Simulation summary

When F6InNaSr (P312) is calculated with MACE-MPA-0 (machine-learned potential), the volume of the conventional unit cell (Z = 1) is 151.0 Å³. We ran r2SCAN+D4 on UNBr (R-3m) and found that its cell volume (hexagonal axes, 18 atoms) is 388.6 Å³. We ran DFT-PBE on bcc potassium metal and found that its unit cell volume is 143.7 Å³ and its number of atoms in the cell is 2. We ran r2SCAN+D3(BJ) on K2Ti4O9 (potassium tetratitanate) (C2/m) and found that its unit cell volume is 783.9 Å³ and its number of atoms in the cell is 60. We ran DFT-PBEsol on Ta2Ru (C2/m) and found that its conventional cell volume (12 atoms) is 194.8 Å³. We ran DFT-PBEsol on Hg4SSe3 (P-43m) and found that its unit cell volume is 225.3 Å³ and its number of formula units Z is 1. When Cd2O3Zn (C2/m) is calculated with DFT-PBEsol, the volume of the conventional unit cell is 287.1 Å³, the number of atoms in the cell is 24 and the volume per atom is 11.96 Å³. When Mn3VZr2 (P6_3/mmc) is calculated with DFT-r2SCAN, the cell volume V (12 atoms) is 198.7 Å³. We ran DFT-r2SCAN on C8ErMo15 (Cm) and found that its conventional cell volume is 612.0 Å³ and its number of atoms in the cell is 48. We ran r2SCAN+rVV10 on Cs2RuCl6 (cesium hexachlororuthenate) (Fm-3m) and found that its volume of the conventional unit cell (Z = 4) is 1036 Å³. When BaC4Rb2 (P-3m1) is calculated with DFT-r2SCAN, the unit cell volume (Z = 1) is 187.2 Å³. We ran DFT-r2SCAN on BaMn2Te3 (Cmcm) and found that its unit cell volume (Z = 4) is 741.1 Å³.